{"compound": "AlCu₅", "space_group": "#10", "method": "PBE", "volume of the conventional unit cell [Å³]": 74.16, "number of formula units Z": 1}
{"compound": "H₂SeSr₂", "space_group": "#139", "method": "PET-MAD-S 1.6+D3(BJ) (machine-learned potential)", "volume of the conventional unit cell [Å³]": 198.3, "number of formula units Z": 2, "volume per atom [Å³]": 19.83}
{"compound": "AgInO₁₂Sr₄Te₂", "space_group": "#2", "method": "r2SCAN", "volume of the conventional unit cell (40 atoms) [Å³]": 551.2}
{"compound": "Cd4S2SeTe", "space_group": "Pm", "method": "r2SCAN+rVV10", "volume of the conventional unit cell [Å³]": 186.4, "number of atoms in the cell": 8}
{"compound": "cubic Laves phase Mn₂Zr", "method": "PET-OMat-S (machine-learned potential)", "volume of the conventional unit cell [Å³]": 346.8, "number of formula units Z": 8}
{"compound": "AsBr₂CaClPb₂", "space_group": "#123", "method": "LDA", "volume of the conventional unit cell [Å³]": 206.8, "number of atoms in the cell": 7}
{"compound": "CuNiSi₄", "space_group": "#123", "method": "PBEsol", "volume of the conventional unit cell (Z = 1) [Å³]": 83.16}
{"compound": "AlLuO₇Zr₂", "space_group": "#74", "method": "r2SCAN", "volume of the conventional unit cell [Å³]": 528.3, "number of formula units Z": 4, "volume per atom [Å³]": 12.01}
{"compound": "Ir3PtSn8", "space_group": "Pm-3m", "method": "r2SCAN+SOC", "volume of the conventional unit cell [Å³]": 259.7, "number of atoms in the cell": 12, "volume per atom [Å³]": 21.65}
{"compound": "Mn2MoO5", "space_group": "I41/amd", "method": "r2SCAN+U", "volume of the conventional unit cell (Z = 4) [Å³]": 454.1}
{"compound": "Ag₃CTi₂", "space_group": "#164", "method": "r2SCAN", "volume of the conventional unit cell [Å³]": 91.86, "number of formula units Z": 1}
{"compound": "AlGeHf", "space_group": "#63", "method": "PBEsol", "volume of the conventional unit cell [Å³]": 210.0, "number of formula units Z": 4, "volume per atom [Å³]": 17.50}
{"compound": "AlAs₂Ga₅P₄", "space_group": "#8", "method": "PBEsol", "volume of the conventional unit cell [Å³]": 503.3, "number of atoms in the cell": 24}
{"compound": "PtCu3", "space_group": "Pm-3m", "method": "PBE", "volume of the conventional unit cell [Å³]": 51.88, "number of atoms in the cell": 4}
{"compound": "Ti3B2", "space_group": "P4/mbm", "method": "PBEsol", "volume of the conventional unit cell [Å³]": 114.6, "number of atoms in the cell": 10}
{"compound": "MoNb2CN2", "space_group": "P3m1", "method": "LDA", "volume of the conventional unit cell [Å³]": 62.84, "number of formula units Z": 1}